DFT results

Task: estimate the vdW-DF2 result for neutral lithium at an interstitial site in H2MnAsO5 [C2/c, No. 15] (36-site supercell) (remark: not the ground state).
Answer: calculated largest gap near EF 0.655 eV and calculated E_LUMO − E_HOMO 0.000 eV

Q: What does HSE06 give for a chromium-on-indium substitution in indium sesquiselenide (In2Se3) [Imm2, No. 44]?
A: The acceptor level (1-/0) above Ev is 0.60 eV and the acceptor level (1-/0) below Ec is 0.54 eV.

Q: What does r2SCAN give for the (103) surface of Sr2MnSbO6 [I4/m] (remark: may be polar)?
A: The γ_surf is 1.3 J/m^2.

Q: What does r2SCAN give for Sb6O7(SO4)2 [Ccc2, No. 37]?
A: The C44 is 29.0 GPa, the C55 is 22.8 GPa and the C66 is 33.8 GPa.

Q: What does r2SCAN give for Mn5Si3 [I4mm, No. 107]?
A: The Mn 3d orbital occupancy per atom is 5.9, the occupied Mn 3d band center relative to the Fermi level is -2.56 eV, the Si 3p orbital occupancy per atom is 3.1 and the occupied Si 3p band center relative to the Fermi level is -4.83 eV.

Q: What does r2SCAN+U+rVV10 give for (NH4)2V(NH3)Cl5 [Pnma, No. 62]?
A: The m*_DOS (electrons) is 6.0 m0, the electron effective density of states (Nc) at 300 K is 3.7e+20 per cm³, the energy separation to the next conduction band of the same spin is 0.00 eV, the mh* (DOS) is 17 m0, the Nv at 300 K is 1.7e+21 per cm³ and the E(VB) − E(VB−1) in the spin channel of the valence-band maximum is 0.00 eV.

Q: What does r2SCAN+rVV10 give for CsCuThSe3 [Cmcm, No. 63]?
A: The energy spacing of the two uppermost valence bands is 0.01 eV.

Task: estimate the r2SCAN result for β-hafnium molybdate ((001) biaxial strain, ε = +1%).
Answer: energy relative to the unstrained structure 1.596 meV per atom and mean in-plane normal stress in the tension-positive convention 1.944 GPa

Q: What does HSE06 with spin-orbit coupling where it matters, over all directions give for AgAl3As2Se2 [P-4m2, No. 115]?
A: The electron effective mass is 0.17 m0.

Task: estimate the rVV10 result for CaReBr5Cl [P1] (remark: not the ground state).
Answer: wavenumber of the lowest-lying optical phonon at the Brillouin zone centre (negative if imaginary) 28.34 cm⁻¹

Task: estimate the r2SCAN result for TiNi4Zn3 [Pmma, No. 51].
Answer: N_3d(EF) of Ti in states/(eV·Ti atom) 0.73, N_3d(EF) of Ni in states/(eV·Ni atom) 0.35 and N_3d(EF) of Zn in states/(eV·Zn atom) 0.009

Q: What does the study of adsorption in BEEF-vdW (on RPBE's structures) give for the Ti8C3N2 (221) surface [C2/m, No. 12]?
A: The σ_BEEF-vdW(ΔE_ads(O)) is 0.49 eV.

Task: estimate the HSE06 result for an yttrium-on-germanium substitution in α-quartz germanium(IV) oxide (remark: Y_Ge can rearrange into a lower defect; the host may rearrange around Y_Ge(+1); the host may rearrange around Y_Ge(+2); a lower state of Y_Ge(+2) may be missing).
Answer: double donor level (1+/2+) above Ev 0.53 eV and double donor level (1+/2+) below Ec 4.94 eV

Q: What does r2SCAN+SOC give for MnNiRhZn [F-43m]?
A: The orbital magnetic moment of manganese with spins along the a axis is 0.015 Bohr magnetons, the orbital magnetic moment of nickel with spins along the a axis is 0.026 Bohr magnetons and the orbital magnetic moment of rhodium with spins along the a axis is -0.010 Bohr magnetons.

Task: estimate the r2SCAN+U+rVV10 result for TlInVBr6 [P-31c, No. 163].
Answer: V/N 32 Å³ per atom

Q: What does r2SCAN give for Ca3Zn2P4 [C2/m, No. 12]?
A: The average Ca vibrational frequency ωav is 172 cm⁻¹, the average Zn vibrational frequency ωav is 141 cm⁻¹ and the average P vibrational frequency ωav is 242 cm⁻¹.